Task: estimate the r²SCAN result for TiCuSiP in No. 129.
Answer: states at the Fermi level 0.22 per eV per atom

Q: What does r2SCAN+rVV10 give for C7H8Br2 in No. 2?
A: The volume is 11.8 Å³ per atom.

Q: What does r²SCAN give for SrHf4N6 in No. 63?
A: The formation energy is -1.82 eV per atom.

Q: What does r2SCAN+rVV10 with HSE06 band edges give for the point defect V_Hg in Hg2GeO4 in No. 70 (remark: further charges may be stable)?
A: The transition level above valence band (-1/-2) is 1.26 eV and the transition level below conduction band (-1/-2) is 1.02 eV.